First-principles data

Calculations on TiHf2S4Se2 [P-3m1] with r²SCAN+rVV10 (remark: doubtful: the gap is so narrow that the bands may be inverted) yield an electron band mass of 0.48 m₀.
With GLLB-SC, we obtain for Li3TaO4 [Pmn21] (at 2.5 GPa) an electron band mass of 1.21 m₀.
Calculations on I4 Tl1 V1 [P-1] with r²SCAN+U+rVV10 yield an electron band mass of 1.30 m₀.
Calculations on Cl8 Ge2 La1 Rb1 [P-1] with r²SCAN+rVV10 yield an electron band mass of 3.00 m₀.
With r²SCAN, we obtain for Ca2 Nb1 O6 Y1 [C2/m] an electron band mass of 0.99 m₀.
With r²SCAN, we obtain for F6 Mg1 Zn2 [P-31m] an electron band mass of 0.51 m₀.
Calculations on macedonite (PbTiO3) with r²SCAN yield an electron band mass of 1.00 m₀.
Calculations on Co1 Ge1 Ir1 O6 [P-31c] with r²SCAN+U yield an electron band mass of 1.70 m₀.
Calculations on Cd1 Cl4 Na1 Rb1 [P21/m] with r²SCAN+rVV10 yield an electron band mass of 0.51 m₀.
With r²SCAN, we obtain for SrPtO3 [P63mc] an electron band mass of 1.92 m₀.
With HSE06+D3(BJ), we obtain for C18H8N4O2 [C2/m] (+1% uniaxial strain along [100]) (remark: doubtful) an electron band mass of 1.39 m₀.
Calculations on Li2 O3 Te1 [P-1] with r²SCAN+rVV10 yield an electron band mass of 1.00 m₀.